Computed values

Mg$_{3}$MoN$_{4}$ (C2/m) | r²SCAN shifted to the HSE06 gap | onset of direct absorption at 1 per μm: 3.29 eV | calculated onset above band gap: 0.58 eV | onset of direct absorption at 10 per μm: 3.58 eV | direct absorption at 589 nm: 0.00 per μm | efficiency of an ideal solar cell 0.5 μm thick by direct absorption: 1.9 %
Cs$_{3}$Tm$_{2}$BiTe$_{6}$ (C2/m) | r²SCAN+rVV10 shifted to the HSE06 gap (remark: 4f levels left out) | onset of direct absorption at 1 per μm: 2.95 eV | calculated onset above band gap: 0.37 eV | onset of direct absorption at 10 per μm: 3.00 eV | direct absorption at 589 nm: 0.00 per μm | efficiency of an ideal solar cell 0.5 μm thick by direct absorption: 4.5 %
AgNO3 (R-3c) | r²SCAN shifted to the HSE06 gap | onset of direct absorption at 1 per μm: 3.55 eV | calculated onset above band gap: 0.18 eV | onset of direct absorption at 10 per μm: 3.94 eV | direct absorption at 589 nm: 0.00 per μm | efficiency of an ideal solar cell 0.5 μm thick by direct absorption: 1.1 %
TmOI (P4/nmm) | r²SCAN+rVV10 shifted to the HSE06 gap (remark: 4f levels left out) | onset of direct absorption at 1 per μm: 5.03 eV | calculated onset above band gap: 0.76 eV | onset of direct absorption at 10 per μm: 5.30 eV | direct absorption at 589 nm: 0.00 per μm | efficiency of an ideal solar cell 0.5 μm thick by direct absorption: 0.0 %
C6ON4 (P21/c) | r²SCAN+rVV10 shifted to the HSE06 gap | onset of direct absorption at 1 per μm: 5.94 eV | calculated onset above band gap: 0.13 eV | onset of direct absorption at 10 per μm: 6.01 eV | direct absorption at 589 nm: 0.00 per μm | efficiency of an ideal solar cell 0.5 μm thick by direct absorption: 0.0 %
calcium pyroselenite (Pbcn) | r²SCAN shifted to the HSE06 gap | onset of direct absorption at 1 per μm: 4.92 eV | calculated onset above band gap: 0.09 eV | onset of direct absorption at 10 per μm: 5.34 eV | direct absorption at 589 nm: 0.00 per μm | efficiency of an ideal solar cell 0.5 μm thick by direct absorption: 0.0 %
CaScIO6 (No. 163) | r²SCAN shifted to the HSE06 gap | onset of direct absorption at 1 per μm: 5.16 eV | calculated onset above band gap: 0.41 eV | onset of direct absorption at 10 per μm: 5.63 eV | direct absorption at 589 nm: 0.00 per μm | efficiency of an ideal solar cell 0.5 μm thick by direct absorption: 0.0 %
NaScMo2O8 (No. 164) | r²SCAN shifted to the HSE06 gap | onset of direct absorption at 1 per μm: 5.36 eV | calculated onset above band gap: 0.16 eV | onset of direct absorption at 10 per μm: 5.46 eV | direct absorption at 589 nm: 0.00 per μm | efficiency of an ideal solar cell 0.5 μm thick by direct absorption: 0.0 %
Cs$_{2}$CoTeO$_{6}$ (C2/m) | r²SCAN+U shifted to the HSE06 gap | onset of direct absorption at 1 per μm: 3.28 eV | calculated onset above band gap: 0.38 eV | onset of direct absorption at 10 per μm: 3.51 eV | direct absorption at 589 nm: 0.00 per μm | efficiency of an ideal solar cell 0.5 μm thick by direct absorption: 2.2 %
KNaSc$_{2}$Cl$_{8}$ (P2/m) | r²SCAN+rVV10 shifted to the HSE06 gap | onset of direct absorption at 1 per μm: 4.72 eV | calculated onset above band gap: 0.04 eV | onset of direct absorption at 10 per μm: 5.41 eV | direct absorption at 589 nm: 0.00 per μm | efficiency of an ideal solar cell 0.5 μm thick by direct absorption: 0.0 %
K2Hg(SeO3)2 (R-3m) | r²SCAN shifted to the HSE06 gap | onset of direct absorption at 1 per μm: 4.25 eV | calculated onset above band gap: 0.60 eV | onset of direct absorption at 10 per μm: 5.00 eV | direct absorption at 589 nm: 0.00 per μm | efficiency of an ideal solar cell 0.5 μm thick by direct absorption: 0.0 %
FeCr2O8(NO2) (C2/m) | r²SCAN+U+rVV10 shifted to the HSE06 gap | onset of direct absorption at 1 per μm: 3.18 eV | calculated onset above band gap: 0.05 eV | onset of direct absorption at 10 per μm: 3.55 eV | direct absorption at 589 nm: 0.00 per μm | efficiency of an ideal solar cell 0.5 μm thick by direct absorption: 2.9 %
ZnInAlF6 (No. 74) | r²SCAN shifted to the HSE06 gap | onset of direct absorption at 1 per μm: 5.10 eV | calculated onset above band gap: 0.10 eV | onset of direct absorption at 10 per μm: 5.12 eV | direct absorption at 589 nm: 0.00 per μm | efficiency of an ideal solar cell 0.5 μm thick by direct absorption: 0.0 %
KCu2Br2Cl (Cmcm) | r²SCAN+rVV10 shifted to the HSE06 gap | onset of direct absorption at 1 per μm: 3.78 eV | calculated onset above band gap: 0.24 eV | onset of direct absorption at 10 per μm: 5.00 eV | direct absorption at 589 nm: 0.00 per μm | efficiency of an ideal solar cell 0.5 μm thick by direct absorption: 0.5 %
Ag$_{2}$Ni$_{3}$(HPO$_{4}$)(PO$_{4}$)$_{2}$ (Ima2) | r²SCAN+U shifted to the HSE06 gap | onset of direct absorption at 1 per μm: 5.05 eV | calculated onset above band gap: 1.37 eV | onset of direct absorption at 10 per μm: 5.77 eV | direct absorption at 589 nm: 0.00 per μm | efficiency of an ideal solar cell 0.5 μm thick by direct absorption: 0.0 %
Ag$_{2}$VF$_{6}$ (P2$_{1}$/c) | r²SCAN+U shifted to the HSE06 gap | onset of direct absorption at 1 per μm: 3.18 eV | calculated onset above band gap: 0.09 eV | onset of direct absorption at 10 per μm: 4.01 eV | direct absorption at 589 nm: 0.00 per μm | efficiency of an ideal solar cell 0.5 μm thick by direct absorption: 2.5 %
C$_{14}$H$_{12}$N$_{2}$O$_{4}$SZn (P$\bar{1}$) | r²SCAN+rVV10 shifted to the HSE06 gap | onset of direct absorption at 1 per μm: 3.57 eV | calculated onset above band gap: 0.12 eV | onset of direct absorption at 10 per μm: 3.77 eV | direct absorption at 589 nm: 0.00 per μm | efficiency of an ideal solar cell 0.5 μm thick by direct absorption: 1.0 %
Cd$_{2}$MnI$_{6}$ (P$\bar{3}$1m) | r²SCAN+U+rVV10 shifted to the HSE06 gap | onset of direct absorption at 1 per μm: 3.56 eV | calculated onset above band gap: 0.37 eV | onset of direct absorption at 10 per μm: 3.91 eV | direct absorption at 589 nm: 0.00 per μm | efficiency of an ideal solar cell 0.5 μm thick by direct absorption: 1.1 %
Ba3ZnPtO6 (R-3c) | r²SCAN shifted to the HSE06 gap | onset of direct absorption at 1 per μm: 4.44 eV | calculated onset above band gap: 0.12 eV | onset of direct absorption at 10 per μm: 5.40 eV | direct absorption at 589 nm: 0.00 per μm | efficiency of an ideal solar cell 0.5 μm thick by direct absorption: 0.0 %
AuTaF$_{6}$ (R$\bar{3}$) | r²SCAN shifted to the HSE06 gap | onset of direct absorption at 1 per μm: 4.07 eV | calculated onset above band gap: 0.38 eV | onset of direct absorption at 10 per μm: 4.38 eV | direct absorption at 589 nm: 0.00 per μm | efficiency of an ideal solar cell 0.5 μm thick by direct absorption: 0.0 %
PbCo$_{3}$(CO$_{3}$)$_{4}$ (R32) | r²SCAN+U shifted to the HSE06 gap | onset of direct absorption at 1 per μm: 4.53 eV | calculated onset above band gap: 0.09 eV | onset of direct absorption at 10 per μm: 5.73 eV | direct absorption at 589 nm: 0.00 per μm | efficiency of an ideal solar cell 0.5 μm thick by direct absorption: 0.0 %
cadmium(II) bromide (R$\bar{3}$m) | r²SCAN+rVV10 shifted to the HSE06 gap | onset of direct absorption at 1 per μm: 4.25 eV | calculated onset above band gap: 0.19 eV | onset of direct absorption at 10 per μm: 4.97 eV | direct absorption at 589 nm: 0.00 per μm | efficiency of an ideal solar cell 0.5 μm thick by direct absorption: 0.0 %
SrPtF$_{6}$ (R$\bar{3}$) | r²SCAN shifted to the HSE06 gap | onset of direct absorption at 1 per μm: 5.07 eV | calculated onset above band gap: 0.11 eV | onset of direct absorption at 10 per μm: 7.43 eV | direct absorption at 589 nm: 0.00 per μm | efficiency of an ideal solar cell 0.5 μm thick by direct absorption: 0.0 %
Na2CeCl5 (Cmcm) | r²SCAN+U shifted to the HSE06 gap | onset of direct absorption at 1 per μm: 6.18 eV | calculated onset above band gap: 1.44 eV | onset of direct absorption at 10 per μm: 7.66 eV | direct absorption at 589 nm: 0.00 per μm | efficiency of an ideal solar cell 0.5 μm thick by direct absorption: 0.0 %